First-principles data

Compound	Space group	System	Functional	Remark	E_pl of the lowest plasmon mode (best-conducting or average polarization) [eV]
cubic Y₂H₃F	#224	-	r²SCAN, for the best-conducting or the mean polarisation	-	1.32
La2Pd5Ga3	P-4m2	-	r²SCAN, for the best-conducting or the mean polarisation	above a zero of ε1 at 3.87 eV that is too damped to count	10.96
CaCu4In	F-43m	-	r²SCAN, for the best-conducting or the mean polarisation	above a zero of ε1 at 1.14 eV that is too damped to count	9.77
cubic Co₂MnAl	#225	-	r²SCAN, for the best-conducting or the mean polarisation	above a zero of ε1 at 0.84 eV that is too damped to count	17.01
monoclinic Nb₂Cr₂C₃	#12	-	r²SCAN, for the best-conducting or the mean polarisation	above a zero of ε1 at 0.46 eV that is too damped to count	23.24
hexagonal Hf₅CuPb₃	#193	-	r²SCAN, for the best-conducting or the mean polarisation	above a zero of ε1 at 1.43 eV that is too damped to count	15.68
orthorhombic BiReO₄	#63	-	r²SCAN, for the best-conducting or the mean polarisation	-	2.02
rhombohedral Pb₂Sn₂Sb₂Te	#166	-	r²SCAN, for the best-conducting or the mean polarisation	above a zero of ε1 at 0.33 eV that is too damped to count	14.21
HfGe	Pnma	-	r²SCAN+rVV10, for the best-conducting or the mean polarisation	above a zero of ε1 at 0.30 eV that is too damped to count	18.65
rhombohedral Y₁₄N₉S₅	#166	-	r²SCAN, for the best-conducting or the mean polarisation	-	1.90
orthorhombic Tb₃Co₂Ge₃	#63	wavelength: 633, thickness: 10	r²SCAN, for the best-conducting or the mean polarisation	above a zero of ε1 at 0.53 eV that is too damped to count	15.79
orthorhombic Y₆AlSi₂	#71	-	r²SCAN, for the best-conducting or the mean polarisation	above a zero of ε1 at 0.85 eV that is too damped to count	13.45
orthorhombic Nb₂O₃N	#44	-	r²SCAN, for the best-conducting or the mean polarisation	-	2.03